First-principles data

We ran DFT (r2SCAN) on Cs2NaGaF6 in R-3m (at 300 K) and found that its κ_lat is 1.2 W m⁻¹ K⁻¹, its kL (no isotope scattering) is 1.2 W m⁻¹ K⁻¹, its lattice thermal conductivity κL for 100 nm grains is 0.99 W m⁻¹ K⁻¹, its thermal diffusivity α (lattice only) is 0.54 mm²/s, its volumetric specific heat at constant volume is 2.18 MJ/(m³ K) and its specific-heat-weighted anharmonic phonon linewidth in percent of frequency is 5.4.
When GaSnO(BO3) in Pnma (at 300 K) is calculated with DFT (r2SCAN), the a-axis lattice thermal conductivity is 4.3 W m⁻¹ K⁻¹, the κ_lat (b axis) is 7.8 W m⁻¹ K⁻¹ and the phonon thermal conductivity parallel to c is 4.2 W m⁻¹ K⁻¹.
When Mg₃₁ZnO₃₂ in Pm3̄m, no. 221 (at 300 K) is calculated with DFT (r2SCAN), the κ_lat is 34 W m⁻¹ K⁻¹, the kL (no isotope scattering) is 35 W m⁻¹ K⁻¹, the lattice thermal conductivity κL for 100 nm grains is 16 W m⁻¹ K⁻¹, the thermal diffusivity α (lattice only) is 10 mm²/s, the volumetric specific heat at constant volume is 3.29 MJ/(m³ K) and the specific-heat-weighted anharmonic phonon linewidth in percent of frequency is 0.80.
When CaMg2VF8 in Cmmm (at 600 K) is calculated with r2SCAN+U, the a-axis lattice thermal conductivity is 4.6 W m⁻¹ K⁻¹, the κ_lat (b axis) is 3.6 W m⁻¹ K⁻¹ and the phonon thermal conductivity parallel to c is 5.6 W m⁻¹ K⁻¹.
We ran r2SCAN+U on Mn₂Ti₃O₈ in C2/m, no. 12 (at 300 K) and found that its κ_lat is 4.2 W m⁻¹ K⁻¹, its kL (no isotope scattering) is 4.2 W m⁻¹ K⁻¹, its lattice thermal conductivity κL for 100 nm grains is 3.2 W m⁻¹ K⁻¹, its thermal diffusivity α (lattice only) is 1.5 mm²/s, its volumetric specific heat at constant volume is 2.78 MJ/(m³ K) and its specific-heat-weighted anharmonic phonon linewidth in percent of frequency is 4.7.
We ran r2SCAN+U on Ni₅(SeO₃)₄Br₂ in P1̄, no. 2 (at 600 K) and found that its a-axis lattice thermal conductivity is 1.8 W m⁻¹ K⁻¹, its κ_lat (b axis) is 1.3 W m⁻¹ K⁻¹ and its phonon thermal conductivity parallel to c is 0.95 W m⁻¹ K⁻¹.
We ran DFT (r2SCAN) on AuGaS2 in R-3m (at 600 K) and found that its κ_lat is 3.4 W m⁻¹ K⁻¹, its kL (no isotope scattering) is 3.4 W m⁻¹ K⁻¹, its lattice thermal conductivity κL for 100 nm grains is 2.4 W m⁻¹ K⁻¹, its thermal diffusivity α (lattice only) is 1.7 mm²/s, its volumetric specific heat at constant volume is 2.00 MJ/(m³ K) and its specific-heat-weighted anharmonic phonon linewidth in percent of frequency is 6.0.
When BaAu₂SnSeS₃ in P1, no. 1 (at 300 K) is calculated with r2SCAN+rVV10, the κ_lat is 0.94 W m⁻¹ K⁻¹, the kL (no isotope scattering) is 0.94 W m⁻¹ K⁻¹, the lattice thermal conductivity κL for 100 nm grains is 0.74 W m⁻¹ K⁻¹, the thermal diffusivity α (lattice only) is 0.64 mm²/s, the volumetric specific heat at constant volume is 1.46 MJ/(m³ K) and the specific-heat-weighted anharmonic phonon linewidth in percent of frequency is 3.2.
We ran DFT (r2SCAN) on BaSn(PO4)2 in P-3 (at 600 K) and found that its κ_lat is 1.4 W m⁻¹ K⁻¹, its kL (no isotope scattering) is 1.4 W m⁻¹ K⁻¹, its lattice thermal conductivity κL for 100 nm grains is 1.2 W m⁻¹ K⁻¹, its thermal diffusivity α (lattice only) is 0.52 mm²/s, its volumetric specific heat at constant volume is 2.63 MJ/(m³ K) and its specific-heat-weighted anharmonic phonon linewidth in percent of frequency is 6.7.
When SmPS in Pnma, no. 62 (at 300 K) is calculated with DFT (r2SCAN), the κ_lat is 6.0 W m⁻¹ K⁻¹, the kL (no isotope scattering) is 6.2 W m⁻¹ K⁻¹, the lattice thermal conductivity κL for 100 nm grains is 4.0 W m⁻¹ K⁻¹, the thermal diffusivity α (lattice only) is 3.4 mm²/s, the volumetric specific heat at constant volume is 1.77 MJ/(m³ K) and the specific-heat-weighted anharmonic phonon linewidth in percent of frequency is 0.90.
When Lu2Hf2O7 in C2/m (at 300 K) is calculated with DFT (r2SCAN), the a-axis lattice thermal conductivity is 4.7 W m⁻¹ K⁻¹, the κ_lat (b axis) is 4.2 W m⁻¹ K⁻¹ and the phonon thermal conductivity parallel to c is 4.0 W m⁻¹ K⁻¹.
When ZnAs2O4 in P21/c (at 300 K) is calculated with r2SCAN+rVV10, the κ_lat is 3.4 W m⁻¹ K⁻¹, the kL (no isotope scattering) is 3.4 W m⁻¹ K⁻¹, the lattice thermal conductivity κL for 100 nm grains is 2.5 W m⁻¹ K⁻¹, the thermal diffusivity α (lattice only) is 1.5 mm²/s, the volumetric specific heat at constant volume is 2.26 MJ/(m³ K) and the specific-heat-weighted anharmonic phonon linewidth in percent of frequency is 2.0.
We ran DFT (r2SCAN) on La₂O₂(SO₄) in C2/c, no. 15 (at 300 K) and found that its a-axis lattice thermal conductivity is 2.3 W m⁻¹ K⁻¹, its κ_lat (b axis) is 4.1 W m⁻¹ K⁻¹ and its phonon thermal conductivity parallel to c is 4.0 W m⁻¹ K⁻¹.
When huntite-type TbAl₃(BO₃)₄ (at 300 K) is calculated with DFT (r2SCAN), the κ_lat is 10 W m⁻¹ K⁻¹, the kL (no isotope scattering) is 10 W m⁻¹ K⁻¹, the lattice thermal conductivity κL for 100 nm grains is 7.7 W m⁻¹ K⁻¹, the thermal diffusivity α (lattice only) is 3.8 mm²/s, the volumetric specific heat at constant volume is 2.69 MJ/(m³ K) and the specific-heat-weighted anharmonic phonon linewidth in percent of frequency is 1.0.
We ran r2SCAN+rVV10 on Rb₂Ba₃Cu₂Sb₂S₁₀ in C2/m, no. 12 (at 300 K) and found that its a-axis lattice thermal conductivity is 0.60 W m⁻¹ K⁻¹, its κ_lat (b axis) is 0.66 W m⁻¹ K⁻¹ and its phonon thermal conductivity parallel to c is 0.61 W m⁻¹ K⁻¹.
When Sr₄SiP₄ in P4₂/nmc, no. 137 (at 600 K) is calculated with r2SCAN+rVV10, the a-axis lattice thermal conductivity is 2.1 W m⁻¹ K⁻¹, the κ_lat (b axis) is 2.1 W m⁻¹ K⁻¹ and the phonon thermal conductivity parallel to c is 2.1 W m⁻¹ K⁻¹.
When Ni₂GaSeS₂ in P1, no. 1 (at 300 K) is calculated with DFT (r2SCAN), the a-axis lattice thermal conductivity is 3.7 W m⁻¹ K⁻¹, the κ_lat (b axis) is 3.6 W m⁻¹ K⁻¹ and the phonon thermal conductivity parallel to c is 3.5 W m⁻¹ K⁻¹.
We ran r2SCAN+rVV10 on GeO in Pca21 (at 600 K) and found that its a-axis lattice thermal conductivity is 5.3 W m⁻¹ K⁻¹, its κ_lat (b axis) is 1.8 W m⁻¹ K⁻¹ and its phonon thermal conductivity parallel to c is 10 W m⁻¹ K⁻¹.
When CuGa₅Se₈ in P4̄2m, no. 111 (at 600 K) is calculated with DFT (r2SCAN), the κ_lat is 3.1 W m⁻¹ K⁻¹, the kL (no isotope scattering) is 3.1 W m⁻¹ K⁻¹, the lattice thermal conductivity κL for 100 nm grains is 2.0 W m⁻¹ K⁻¹, the thermal diffusivity α (lattice only) is 1.8 mm²/s, the volumetric specific heat at constant volume is 1.71 MJ/(m³ K) and the specific-heat-weighted anharmonic phonon linewidth in percent of frequency is 2.4.
We ran r2SCAN+rVV10 on PSe in C2/m, no. 12 (at 300 K) and found that its κ_lat is 5.1 W m⁻¹ K⁻¹, its kL (no isotope scattering) is 5.3 W m⁻¹ K⁻¹, its lattice thermal conductivity κL for 100 nm grains is 4.0 W m⁻¹ K⁻¹, its thermal diffusivity α (lattice only) is 3.4 mm²/s, its volumetric specific heat at constant volume is 1.48 MJ/(m³ K) and its specific-heat-weighted anharmonic phonon linewidth in percent of frequency is 1.6.
We ran DFT (r2SCAN) on Cu₂FeSiS₄ in Pmn2₁, no. 31 (at 600 K) and found that its a-axis lattice thermal conductivity is 2.7 W m⁻¹ K⁻¹, its κ_lat (b axis) is 2.6 W m⁻¹ K⁻¹ and its phonon thermal conductivity parallel to c is 3.0 W m⁻¹ K⁻¹.
When Ag2AlTe3 in Cc (at 300 K) is calculated with r2SCAN+rVV10 (remark: metallic, and in good metals electrons carry most of the heat; the lattice part leaves out scattering by electrons, so may be too high), the κ_lat is 1.3 W m⁻¹ K⁻¹, the kL (no isotope scattering) is 1.3 W m⁻¹ K⁻¹, the lattice thermal conductivity κL for 100 nm grains is 0.84 W m⁻¹ K⁻¹, the thermal diffusivity α (lattice only) is 1.0 mm²/s, the volumetric specific heat at constant volume is 1.31 MJ/(m³ K) and the specific-heat-weighted anharmonic phonon linewidth in percent of frequency is 3.4.
We ran DFT (r2SCAN) on CaBe₂P₂ in P3̄m1, no. 164 (at 600 K) and found that its κ_lat is 10 W m⁻¹ K⁻¹, its kL (no isotope scattering) is 10 W m⁻¹ K⁻¹, its lattice thermal conductivity κL for 100 nm grains is 8.2 W m⁻¹ K⁻¹, its thermal diffusivity α (lattice only) is 4.2 mm²/s, its volumetric specific heat at constant volume is 2.45 MJ/(m³ K) and its specific-heat-weighted anharmonic phonon linewidth in percent of frequency is 1.8.
When LuTiO3 in Pnma (at 300 K) is calculated with r2SCAN+U, the a-axis lattice thermal conductivity is 5.0 W m⁻¹ K⁻¹, the κ_lat (b axis) is 4.0 W m⁻¹ K⁻¹ and the phonon thermal conductivity parallel to c is 4.3 W m⁻¹ K⁻¹.